Within r²SCAN+rVV10, cubic BaO(100) on a SiC(100) [F-43m] substrate is found to have a shortest nearest-neighbour distance across the interface of 2.82 angstrom. Fm-3m ErAs(100) on Cmc21 Cs2S3(110) was studied in r²SCAN+rVV10, where its shortest nearest-neighbour distance across the interface equals 2.79 angstrom and its dipole-induced potential shift at the interface equals 1.37 eV. Fm-3m Ag(111) on P-3m1 BaMg2Sb2(0001) was studied in r²SCAN+rVV10, where its shortest nearest-neighbour distance across the interface equals 2.61 angstrom and its dipole-induced potential shift at the interface equals 1.07 eV. Within r²SCAN+rVV10, 413 MAX phase AlTi4N3(0001) on a monoclinic HfZrO4(102) [ferroelectric hafnia (210)] substrate is found to have a shortest nearest-neighbour distance across the interface of 2.08 angstrom and a dipole-induced potential shift at the interface of 1.87 eV. α2-Ti3Al(0001) on a cubic Si(111) substrate was studied in r²SCAN+rVV10, where its shortest nearest-neighbour distance across the interface equals 2.46 angstrom and its dipole-induced potential shift at the interface equals -0.294 eV. Within r²SCAN+rVV10, B2 TbMg(100) on a cubic IrP3(100) substrate is found to have a shortest nearest-neighbour distance across the interface of 2.55 angstrom and a dipole-induced potential shift at the interface of -2.46 eV. Within r²SCAN+rVV10, A15 Nb3Te(110) on a rock-salt MgO(100) substrate is found to have a shortest nearest-neighbour distance across the interface of 2.11 angstrom and a dipole-induced potential shift at the interface of 1.53 eV. P-421c Pd4Se(100) on F-43m GaAs(110) was studied in r²SCAN+rVV10, where its shortest nearest-neighbour distance across the interface equals 2.37 angstrom. Within r²SCAN+rVV10, Pmna PdP2O6(010) on I-42d MgGeP2(001) is found to have a shortest nearest-neighbour distance across the interface of 1.78 angstrom. TiSi2(001) [Fddd] on a trigonal PtS2(0001) substrate was studied in r²SCAN+rVV10, where its shortest nearest-neighbour distance across the interface equals 2.21 angstrom and its dipole-induced potential shift at the interface equals -1.67 eV. rhombohedral RbHoSe2(10-14) on an orthorhombic Si2N2O(100) substrate was studied in r²SCAN+rVV10, where its shortest nearest-neighbour distance across the interface equals 2.09 angstrom. P6/mmm YCu5(10-10) on Fd-3m Ge(100) was studied in r²SCAN+rVV10, where its shortest nearest-neighbour distance across the interface equals 2.41 angstrom and its dipole-induced potential shift at the interface equals -1.21 eV. tetragonal Hf3Te2(001) on an orthorhombic K2Se3(010) substrate was studied in r²SCAN+rVV10, where its shortest nearest-neighbour distance across the interface equals 3.62 angstrom and its dipole-induced potential shift at the interface equals 0.90 eV. P63/mmc CuS(0001) on F-43m BeSe(111)A was studied in r²SCAN+rVV10, where its shortest nearest-neighbour distance across the interface equals 2.40 angstrom. Within r²SCAN+rVV10, P4/nmm WO3(001) on F-43m AlP(100) is found to have a shortest nearest-neighbour distance across the interface of 1.85 angstrom. Within r²SCAN+rVV10, Pm-3m LaMg(100) on P4/nmm NdOCl(001) is found to have a shortest nearest-neighbour distance across the interface of 3.09 angstrom and a dipole-induced potential shift at the interface of -0.639 eV. fcc Pd(100) on a C-type Lu2O3(100) substrate was studied in r²SCAN+rVV10, where its shortest nearest-neighbour distance across the interface equals 1.98 angstrom and its dipole-induced potential shift at the interface equals 1.68 eV. P4/mcc NbTe4(100) on P-4m2 InGaP2(100) [zincblende (110)] was studied in r²SCAN+rVV10, where its shortest nearest-neighbour distance across the interface equals 2.50 angstrom and its dipole-induced potential shift at the interface equals 0.21 eV. Within r²SCAN+rVV10, tetragonal CdSnP2(100) on a cubic InP(100) substrate, fit 2 is found to have a smallest atom-to-atom distance between the two slabs of 2.49 angstrom. Within r²SCAN+rVV10, orthorhombic Si2N2O(100) on a tetragonal Ca3BN3(110) substrate, fit 2 is found to have a shortest nearest-neighbour distance across the interface of 1.67 angstrom. Within r²SCAN+rVV10, NaCl-type HoS(100) on a rock-salt MgO(100) substrate is found to have a shortest nearest-neighbour distance across the interface of 2.51 angstrom and a dipole-induced potential shift at the interface of 1.07 eV. fcc Cu(111) on a monazite-type LaVO4(011) substrate was studied in r²SCAN+rVV10, where its shortest nearest-neighbour distance across the interface equals 2.05 angstrom and its dipole-induced potential shift at the interface equals 0.841 eV. Within r²SCAN+rVV10, hexagonal MoN(10-10) on a tetragonal Ba2ZnN2(001) substrate is found to have a shortest nearest-neighbour distance across the interface of 1.93 angstrom. Within r²SCAN+rVV10, cubic TiRu(110) on a cubic InP(110) substrate is found to have a shortest nearest-neighbour distance across the interface of 2.49 angstrom and a dipole-induced potential shift at the interface of 0.58 eV.